crystal  symmetry  theory  remark  magnetic moment [μB/formula unit]
UV2Al20  Fd-3m, cubic  DFT (r2SCAN)  the magnetic order is undecided  0.00
HgAu2Se2  C2/m  r²SCAN+rVV10  -  0.00
Na8SrCaFe6(PO4)8  P-1  r²SCAN+U  -  0.00
ZrCu2As2  P-3m1, trigonal  r²SCAN+rVV10  -  0.00
Heusler LuCu2In  Fm-3m  DFT (r2SCAN)  -  0.00
KCuSe  P63/mmc, hexagonal  r²SCANh  -  0.00
La3YCu28O48  Fm-3, cubic  r²SCAN+U  the magnetic order is undecided  0.00
La2AgAl3  R-3m, rhombohedral  DFT (r2SCAN)  -  0.00
Cr2Ti2O7  Pc, monoclinic  r²SCAN+U  -  1.50
inverse Heusler Fe2CoGa  -  DFT (LDA)  -  5.69
TiCo4Ag3  I4/mmm  SOGGA  another spin order may be lower  4.86
Ba2CoSi  R3m, rhombohedral  DFT (r2SCAN)  -  0.00
TlCdSbTe3  Cc, monoclinic  r²SCAN+rVV10  -  0.00
Ta3Te2  I4/mmm, tetragonal  vdW-DF-cx  -  0.00
UHTe  P4/nmm, tetragonal  DFT-PBE  -  2.98
Sr4TiNb3O12  Im-3m, cubic  DFT (r2SCAN)  -  0.00
CsGdCdSe3  Cmcm, orthorhombic  r²SCAN+rVV10  -  0.00
Ba3Pd6Pb5  Immm, orthorhombic  DFT-PBEsol  -  0.00
Be3SiB2  P31, trigonal  DFT (r2SCAN)  -  0.00
K4SbNiO5  Cm  DFT (r2SCAN)  another spin order may be lower  3.00
Zr2TiIr3BiSb2  I-4m2, tetragonal  DFT (r2SCAN)  -  0.00
Ti3V2Ge3  P63/mcm, hexagonal  DFT (r2SCAN)  -  0.00
Sc2Ru3Os  P63/mmc  DFT (r2SCAN)  -  0.00
LaPtGaSi2  I4mm, tetragonal  DFT (r2SCAN)  -  0.00